{"compound": "Cr3WB4", "space_group": "Pc", "system": "+1.2% biaxial strain in the (001) plane", "method": "r2SCAN meta-GGA", "largest W–ligand distance in the first coordination shell [Å]": 2.327, "out-of-plane strain ε⊥ for the (001) orientation [%]": -0.695}